Simulation summary

AuGa2 with Cu on 3 of 7 Au sites
functional: DFT-r2SCAN
volume change on formation from the elements: -1.30 %
enthalpy of formation from the elements: -0.169 eV/atom
energy above the convex hull of competing phases: -0.0063 eV/atom

SrLaRh in P3m1
functional: r2SCAN+rVV10
energy above the convex hull: 129 meV atom⁻¹
atomization energy per atom: 4.39 eV per atom
N(E_F): 0.37 per eV per atom
unrenormalised electronic heat capacity coefficient: 2.64 mJ/(mol K²)
density ρ: 5.25 g/cm^3

amorphous silicon-carbon-hydrogen (57 at.% Si, 8 at.% C and 35 at.% H, 2.213 g/cm3)
functional: r2SCAN+rVV10
remark: a learned potential made the glass; the alloy has partly unmixed
vibrational entropy S_vib at room temperature: 1.80 k_B per atom
zero-point vibrational energy: 139 meV atom⁻¹

triclinic F₄Mo in P1, triclinic
functional: r2SCAN+U+rVV10
vibrational entropy at 50 K: 8.5 J/(mol K)
vibrational entropy at 100 K: 27.5 J/(mol K)
vibrational entropy at 200 K: 69.5 J/(mol K)
vibrational entropy at 298 K: 106.0 J/(mol K)
vibrational entropy at 600 K: 182.5 J/(mol K)
vibrational entropy at 1000 K: 244.0 J/(mol K)

Al2TiO5 in P-1
functional: a learned potential, harmonic, on a structure that the potential relaxed and DFT didn't
vibrational entropy at 298 K by a learned potential: 101.6 J/(mol K)
measured: Al2TiO5 (Cmcm): standard entropy = 109.62 J/(mol K) (298 K)

TiCr2AlC2 in P63/mmc
functional: DFT-r2SCAN
vibrational entropy at 50 K: 1.8 J/(mol K)
vibrational entropy at 100 K: 14.4 J/(mol K)
vibrational entropy at 200 K: 56.4 J/(mol K)
vibrational entropy at 298 K: 95.4 J/(mol K)
vibrational entropy at 600 K: 183.6 J/(mol K)
vibrational entropy at 1000 K: 256.2 J/(mol K)

Heusler AlNi₂V
functional: PBEsol+DMFT
Sommerfeld parameter γ: 11.348 mJ/(mol K²)
measured: Sommerfeld coefficient = 14.168 mJ/(mol K²) (Heusler)

tetragonal MgRhV in P4/nmm, tetragonal
functional: DFT-r2SCAN
energy above the convex hull: 2 meV atom⁻¹
atomization energy per atom: 4.37 eV per atom
N(E_F): 0.47 per eV per atom
unrenormalised electronic heat capacity coefficient: 3.33 mJ/(mol K²)
density ρ: 6.40 g/cm^3

monoclinic ordered Na₀.₂Li₀.₈F in C2/m, monoclinic
functional: r2SCAN, harmonic
r2SCAN first phonon gap ω_top/ω_bottom (no gap = 1): 1
phonon zero-point energy computed with the r2SCAN functional: 56.4 meV atom⁻¹
r2SCAN vibrational entropy at 298 K: 39.6 J/(mol K)
harmonic vibrational heat capacity per unit volume at 298 K calculated with r2SCAN: 3.87 MJ/(m³·K)

hexagonal AsFr₂Rb in P6₃/mmc, hexagonal
functional: r2SCAN+rVV10
energy above the convex hull: 0.0 meV atom⁻¹
N(E_F): 0.04 per eV per atom
unrenormalised electronic heat capacity coefficient: 0.40 mJ/(mol K²)
density ρ: 5.34 g/cm^3
formation energy with SOC: -0.411 eV per atom

orthorhombic Ba₈PdPt₂Rh in Cmmm, orthorhombic
functional: DFT-r2SCAN
energy above the convex hull: 10 meV atom⁻¹
atomization energy per atom: 3.62 eV per atom
N(E_F): 0.43 per eV per atom
unrenormalised electronic heat capacity coefficient: 12.1 mJ/(mol K²)
density ρ: 5.44 g/cm^3
formation energy with SOC: -0.497 eV per atom

orthorhombic MoNiO₄ in Cmcm, orthorhombic
functional: r2SCAN+U
vibrational entropy at 50 K: 6.6 J/(mol K)
vibrational entropy at 100 K: 27.6 J/(mol K)
vibrational entropy at 200 K: 75.6 J/(mol K)
vibrational entropy at 298 K: 115.8 J/(mol K)
vibrational entropy at 600 K: 202.8 J/(mol K)
vibrational entropy at 1000 K: 274.8 J/(mol K)
measured: MoNiO4 (C2/m): standard entropy = 29.5 cal/(mol K) (298 K)

monoclinic Fe₂O₅P in C2/c, monoclinic
functional: r2SCAN+U
vibrational entropy at 50 K: 6.4 J/(mol K)
vibrational entropy at 100 K: 31.2 J/(mol K)
vibrational entropy at 200 K: 89.6 J/(mol K)
vibrational entropy at 298 K: 140.0 J/(mol K)
vibrational entropy at 600 K: 252.0 J/(mol K)
vibrational entropy at 1000 K: 345.6 J/(mol K)

Ru3Cu4Co in Amm2
functional: PBEsol+DMFT
Sommerfeld parameter γ: 27.080 mJ/(mol K²)

tetragonal InTi₃ in P4/mmm, tetragonal
functional: PBEsol+DMFT
Sommerfeld parameter γ: 20.404 mJ/(mol K²)

tetragonal FeGa₂Ti₂ in P4/mbm, tetragonal
functional: PBEsol+DMFT
Sommerfeld parameter γ: 22.835 mJ/(mol K²)

GeSi7 in P-43m
functional: r2SCAN, harmonic, at constant volume
r2SCAN harmonic phonon heat capacity at 298 K: 160.8 J/(mol K)

tetragonal Ni₉ScZn₂ in P4/mmm, tetragonal
functional: DFT-r2SCAN
energy above the convex hull: 44 meV atom⁻¹
atomization energy per atom: 4.26 eV per atom
N(E_F): 0.68 per eV per atom
unrenormalised electronic heat capacity coefficient: 19.1 mJ/(mol K²)
density ρ: 8.49 g/cm^3

orthorhombic Ga₅Zn in Cmmm, orthorhombic
functional: DFT-r2SCAN
energy above the convex hull: 130 meV atom⁻¹
atomization energy per atom: 2.48 eV per atom
N(E_F): 0.33 per eV per atom
unrenormalised electronic heat capacity coefficient: 4.68 mJ/(mol K²)
density ρ: 6.67 g/cm^3

Ba4PdBi in C2/c
functional: DFT-r2SCAN
energy above the convex hull: 81 meV atom⁻¹
atomization energy per atom: 3.08 eV per atom
N(E_F): 0.65 per eV per atom
unrenormalised electronic heat capacity coefficient: 9.18 mJ/(mol K²)
density ρ: 5.03 g/cm^3
formation energy with SOC: -0.649 eV per atom

LaRhIn4 in Pmma
functional: DFT-r2SCAN
energy above the convex hull: 28 meV atom⁻¹
atomization energy per atom: 3.76 eV per atom
N(E_F): 0.30 per eV per atom
unrenormalised electronic heat capacity coefficient: 4.26 mJ/(mol K²)
density ρ: 8.26 g/cm^3

cubic AuNi₃Se in Pm-3m, cubic
functional: PBEsol+DMFT
Sommerfeld parameter γ: 65.65 mJ/(mol K²)

monoclinic Cu₈O₁₇Sr₈ in C2/m, monoclinic
functional: DFT-r2SCAN
energy above the convex hull: 40 meV atom⁻¹
atomization energy per atom: 4.71 eV per atom
N(E_F): 0.21 per eV per atom
unrenormalised electronic heat capacity coefficient: 16.2 mJ/(mol K²)
density ρ: 5.75 g/cm^3

Zr5Fe6Al in Immm
functional: DFT-r2SCAN
energy above the convex hull: 196 meV atom⁻¹
atomization energy per atom: 5.06 eV per atom
N(E_F): 0.78 per eV per atom
unrenormalised electronic heat capacity coefficient: 22.2 mJ/(mol K²)
density ρ: 6.92 g/cm^3

monoclinic Pd₈SnV₂ in C2/m, monoclinic
functional: DFT-r2SCAN
energy above the convex hull: 41 meV atom⁻¹
atomization energy per atom: 4.45 eV per atom
N(E_F): 0.74 per eV per atom
unrenormalised electronic heat capacity coefficient: 19.2 mJ/(mol K²)
density ρ: 10.67 g/cm^3
formation energy with SOC: -0.324 eV per atom

cubic Cu₄MgSn in F-43m, cubic
functional: DFT-r2SCAN
vibrational entropy at 50 K: 21.6 J/(mol K)
vibrational entropy at 100 K: 72.6 J/(mol K)
vibrational entropy at 200 K: 154.8 J/(mol K)
vibrational entropy at 298 K: 209.4 J/(mol K)
vibrational entropy at 600 K: 311.4 J/(mol K)
vibrational entropy at 1000 K: 387.0 J/(mol K)

tetragonal Co₅Pt₄ in I4/mmm, tetragonal
functional: DFT-r2SCAN
energy above the convex hull: 22 meV atom⁻¹
atomization energy per atom: 5.26 eV per atom
N(E_F): 0.78 per eV per atom
unrenormalised electronic heat capacity coefficient: 16.47 mJ/(mol K²)
density ρ: 15.23 g/cm^3
formation energy with SOC: -0.100 eV per atom

InCrTeO6 in P-31c
functional: r2SCAN+U
heat capacity at 50 K and constant volume: 17.1 J/(mol K)
heat capacity at 100 K and constant volume: 54.9 J/(mol K)
heat capacity at 200 K and constant volume: 120.6 J/(mol K)
heat capacity at 298 K and constant volume: 161.1 J/(mol K)
heat capacity at 600 K and constant volume: 204.3 J/(mol K)
heat capacity at 1000 K and constant volume: 216.9 J/(mol K)

trigonal HfRh₃Zn₂ in P-3m1, trigonal
functional: DFT-r2SCAN
energy above the convex hull: 4 meV atom⁻¹
atomization energy per atom: 5.04 eV per atom
N(E_F): 0.28 per eV per atom
unrenormalised electronic heat capacity coefficient: 3.90 mJ/(mol K²)
density ρ: 11.81 g/cm^3
formation energy with SOC: -0.769 eV per atom

hexagonal AlMn₃NbTi in P6₃mc, hexagonal, double counting: fixed, bands: r2scan, kelvin: 600
functional: r2SCAN+DMFT at 600 K with a fixed double counting
magnetic-ion contribution to the states at the poorer edge of the DMFT gap (0 if there is no gap or a wide band sets it): 0.00 %
electronic heat capacity coefficient by DMFT: 27.0 mJ/(mol K²)

Co6BSnPb in P42/mmc
functional: PBEsol+DMFT
Sommerfeld parameter γ: 44.271 mJ/(mol K²)

SrLaRh2Ga4 in Amm2
functional: DFT-r2SCAN
energy above the convex hull: 61 meV atom⁻¹
atomization energy per atom: 4.22 eV per atom
N(E_F): 0.46 per eV per atom
unrenormalised electronic heat capacity coefficient: 8.64 mJ/(mol K²)
density ρ: 7.19 g/cm^3